Simulation summary

r²SCAN with spin–orbit coupling gives holes in tetragonal InGaSb2 (I-42d, #122) (remark: The undoped crystal's own electrons and holes change the coefficient by 10 μV/K or more up to 10¹⁸ per cm³ at 300 K, up to 10¹⁹ at 600 K and up to 10¹⁹ at 900 K, and the second set's often at heavier doping and lower temperature too. Those values, of which some even have their sign reversed, hang on the gap, and on giving electrons and holes the same relaxation time. r2SCAN usually makes a gap too narrow. HSE06 gives these bands a gap of 0.39 eV) a thermoelectric power (TEP) at 900 K with doping of 1e+18 per cubic centimetre of -97 μV/K, a thermoelectric power (TEP) at 900 K with doping of 1e+19 per cubic centimetre of 134 μV/K and a thermoelectric power (TEP) at 900 K with doping of 1e+20 per cubic centimetre of 175 μV/K.